Calculations on the orthorhombic LaYO3(100)/hexagonal WSe2(0001) interface with r2SCAN+rVV10 with HSE06 band edges yield a valence offset (film less substrate) of -1.55 eV and a conduction offset (film less substrate) of 3.39 eV.

With r2SCAN+SOC, we obtain for electrons in Na2HPO4 (P21/c) a Seebeck coefficient at 600 K (doping 1e+18 per cm³) of -496 μV/K, a Seebeck coefficient at 600 K (doping 1e+19 per cm³) of -300 μV/K and a Seebeck coefficient at 600 K (doping 1e+20 per cm³) of -126 μV/K.

With HSE06, we obtain for the Mg_{Li} defect in Na2LiN3H6 (P42/m) a transition level above valence band (+1/0) of 3.96 eV and a transition level below conduction band (+1/0) of 0.03 eV.

Calculations on a Lu3W electrode on Al2O3 with r2SCAN with HSE06 band edges (remark: a learned potential made the glass; doubtful) yield a hole barrier of 4.926 eV.

Calculations on the Y_{i} defect in YLa3O6 (R-3) with r2SCAN with HSE06 band edges (remark: further charges may be stable) yield a transition level above valence band (+3/+2) of 3.99 eV and a transition level below conduction band (+3/+2) of 1.40 eV.

Calculations on C14H28Eu2N4O24 (P-1) with r2SCAN+rVV10 yield a largest spin moment within a sphere of 5.97 μB.

Calculations on TaZr8N9 (I4/mmm) with r2SCAN yield a formation energy of -1.83 eV/atom.

With r2SCAN+U, we obtain for NbUSrO6 (P-31c) a sizes of spin moments (with spin-orbit coupling, U) of 0.83 μB and a net spin moment (with spin-orbit coupling) of 0.93 μB per formula unit.

Calculations on the (101) surface of Th2AlH4 (I4/mcm) (ending in half a plane of H over H) with r2SCAN yield a work function of 2.98 eV.

Calculations on monolayer GaTe on PtTe2 with r2SCAN+rVV10 yield a unrelaxed work of separation of 0.292 J/m², a spacing of 3.351 Å, a work function of the contact of 4.408 eV and a change of vacuum level on adding the sheet of -0.084 eV.

With PBEsol, we obtain for AlNi2Co (R-3m) a lowest optical phonon at the zone centre (negative if imaginary) of 111.9 cm⁻¹.

Calculations on Nb8Sr5O24 (Pm-3m) with r2SCAN yield a formation energy of -3.10 eV/atom.

Calculations on ordered In0.2Al0.8N (Imm2) with PET-OMAD-S (machine-learned potential) yield a bulk modulus of 180 GPa.

Calculations on BiF3 (Imm2) with HSE06 yield a calculated least direct gap of 7.05 eV, a calculated band gap with spin-orbit coupling of 5.61 eV and a calculated least direct gap with spin-orbit coupling of 5.79 eV.

Calculations on Pt9VMg2 (P4/mmm) with r2SCAN yield a formation energy of -0.62 eV/atom.

With WC, we obtain for the (100) surface of InGa2P2Sb (Imm2) (8.1 Å film) a surface ionization energy of 4.77 eV.